DFT results

crystal; space group; method; remark; highest phonon wavenumber at q = 0 (without LO–TO splitting) [cm-1]
tetragonal Y4MgZn intermetallic; P4/mmm, tetragonal; SevenNet-0 (machine-learned potential); without LO-TO splitting; 198